Simulation summary

| Formula | Symmetry | System | Theory | Volume [Å³/atom] |
|---|---|---|---|---|
| C6HCl2N3O6 | C2, no. 5 | 1.5 GPa | rVV10 | 12.3 |